The Sn_Te defect in SnTe₃O₈ (Ia-3) was studied in HSE06 (remark: further charges may be stable), where its (0/-1) defect level above the top of the valence band equals 2.55 eV, its (0/-1) defect level below the bottom of the conduction band equals 2.10 eV, its (-1/-2) defect level above the top of the valence band equals 2.87 eV and its (-1/-2) defect level below the bottom of the conduction band equals 1.78 eV.

Within HSE06, a nearest-neighbor V_O–V_Zn pair in InGaZnO₄ (P2/m) (ordered arrangement of the alloy atoms) is found to have a total magnetic moment in charge state 0 of 0 μ_B.